Simulation summary

YInTeO6 (space group #163) by r2SCAN -> shear modulus 71.5 GPa, Young's modulus 185 GPa, Poisson ratio 0.29, density 5.99 g/cm³, hydrostatic bulk modulus 141 GPa, universal anisotropy index 0.52
RbBeP (space group #62) by r2SCAN+rVV10 -> shear modulus 17.1 GPa, Young's modulus 43.4 GPa, Poisson ratio 0.27, density 2.87 g/cm³, hydrostatic bulk modulus 28.7 GPa, universal anisotropy index 3.3
Pd5Bi2Sb2 (space group #12) by r2SCAN -> shear modulus 16.2 GPa, Young's modulus 45.6 GPa, Poisson ratio 0.41, density 11.1 g/cm³, hydrostatic bulk modulus 80.8 GPa, universal anisotropy index 1.7
YSe3 (space group #63) by r2SCAN+rVV10 -> shear modulus 31.7 GPa, Young's modulus 80.0 GPa, Poisson ratio 0.26, density 5.86 g/cm³, hydrostatic bulk modulus 49.0 GPa, universal anisotropy index 2.6
Mg2PtIn (space group P63/mmc) by r2SCAN -> shear modulus 34.5 GPa, Young's modulus 91.8 GPa, Poisson ratio 0.33, density 7.60 g/cm³, hydrostatic bulk modulus 87.4 GPa, universal anisotropy index 0.54
MgB2O4 (space group #15) by r2SCAN -> shear modulus 102 GPa, Young's modulus 253 GPa
Ca2SnS4 (space group Fdd2) by r2SCAN+rVV10 -> shear modulus 14 GPa, Young's modulus 39 GPa
La2Ni2Ge (space group #71) by r2SCAN -> shear modulus 24.7 GPa, Young's modulus 67.7 GPa, Poisson ratio 0.37, density 7.69 g/cm³, hydrostatic bulk modulus 86.2 GPa, universal anisotropy index 0.93
TiS (space group #109) by r2SCAN -> shear modulus 109 GPa, Young's modulus 264 GPa, Poisson ratio 0.21, density 4.48 g/cm³, hydrostatic bulk modulus 150 GPa, universal anisotropy index 0.12; vs lab value: TiS (P63/mmc): density = 4.57 g/cm³ (x-ray)
Cu3Co2AlO6 (space group P-3m1) by r2SCAN+U -> shear modulus 77 GPa, Young's modulus 205 GPa
LaNi5P3 (space group #63) by r2SCAN -> shear modulus 77.9 GPa, Young's modulus 203 GPa, Poisson ratio 0.30, density 7.25 g/cm³, hydrostatic bulk modulus 173 GPa, universal anisotropy index 0.21
Y3Zr2N4 (space group #12) by r2SCAN -> shear modulus 110 GPa, Young's modulus 269 GPa
Lu5Re2O12 (space group #12) by r2SCAN -> shear modulus 85 GPa, Young's modulus 222 GPa
NbVB3 (space group Cmcm) by r2SCAN -> shear modulus 232 GPa, Young's modulus 550 GPa
MgTiNb7Ge4C6 (space group #6) by r2SCAN -> shear modulus 65 GPa, Young's modulus 168 GPa
Zr3ZnGa3 (space group Cmcm) by r2SCAN -> shear modulus 71 GPa, Young's modulus 178 GPa
Fe2Al9 (space group #14) by r2SCAN -> shear modulus 64 GPa, Young's modulus 159 GPa
Nb3Se4 (space group #176) by r2SCAN -> shear modulus 45.2 GPa, Young's modulus 113 GPa, Poisson ratio 0.25, density 6.41 g/cm³, hydrostatic bulk modulus 73.7 GPa, universal anisotropy index 0.53
Ba3PdZn (space group P21/m) by r2SCAN -> shear modulus 6.5 GPa, Young's modulus 17.2 GPa, Poisson ratio 0.33, density 5.12 g/cm³, hydrostatic bulk modulus 14.6 GPa, universal anisotropy index 1.7
Y6C2NS3 (space group C2/m) by r2SCAN -> shear modulus 82.6 GPa, Young's modulus 200 GPa, Poisson ratio 0.21, density 4.98 g/cm³, hydrostatic bulk modulus 116 GPa, universal anisotropy index 0.15
SrZnAsO (space group #164) by r2SCAN -> shear modulus 36.6 GPa, Young's modulus 94.0 GPa, Poisson ratio 0.28, density 5.16 g/cm³, hydrostatic bulk modulus 72.7 GPa, universal anisotropy index 0.72
NaSr4B3N6 (space group #229) by r2SCAN -> shear modulus 44.0 GPa, Young's modulus 111 GPa, Poisson ratio 0.27, density 3.80 g/cm³, hydrostatic bulk modulus 79.1 GPa, universal anisotropy index 0.34; vs lab value: density = 3.754 g/cm³ (cubic, calculated from X-ray cell)
Ca2BiInO6 (space group #148) by r2SCAN -> shear modulus 59.3 GPa, Young's modulus 153 GPa, Poisson ratio 0.29, density 6.10 g/cm³, hydrostatic bulk modulus 118 GPa, universal anisotropy index 0.22
Li2FeF4 (space group #14) by r2SCAN+U -> shear modulus 42 GPa, Young's modulus 109 GPa